Computed values

Pt2La3 in No. 148 by r2SCAN meta-GGA -> volume of the unit cell (hexagonal axes) 1258 Å³, number of formula units Z 9, volume per atom 27.95 Å³
Ga5PtU in No. 123 by MS0 -> volume of the unit cell 123.0 Å³, number of formula units Z 1
Mn3Ge in Pm-3n by rev-vdW-DF2 -> volume of the unit cell 91.42 Å³, number of atoms in the cell 8
Mo2Sr2NO5 in No. 123 by MACE-MPA-0 (machine-learned potential) -> volume of the unit cell 134.2 Å³, number of atoms in the cell 10, volume per atom 13.42 Å³
calcite-type AlBO3 by DFT (PBEsol) -> volume of the unit cell (hexagonal axes, Z = 6) 238.3 Å³
ZnRbF3 in No. 221 by DFT (PBEsol) -> volume of the unit cell 69.11 Å³, number of atoms in the cell 5, volume per atom 13.82 Å³
AlInB2P4 in No. 25 by HSE06 hybrid DFT -> volume of the unit cell 133.7 Å³, number of atoms in the cell 8
Sc2Ni2SnS in R3m by PET-OMat-S (machine-learned potential) -> volume of the unit cell (hexagonal axes) 316.5 Å³, number of formula units Z 3, volume per atom 17.58 Å³
SrAl2Te4 in I422 by HSE06 hybrid DFT -> volume of the unit cell 469.0 Å³, number of atoms in the cell 14
MoCaBa2O6 in No. 12 by r²SCAN+U -> volume of the unit cell 295.4 Å³, number of atoms in the cell 20, volume per atom 14.77 Å³
RuCoGeSi in P4mm by DFT (PBEsol) -> volume of the unit cell 48.18 Å³, number of atoms in the cell 4
Al2Be13Co3 in No. 119 by r2SCAN meta-GGA -> volume of the unit cell (Z = 2) 305.6 Å³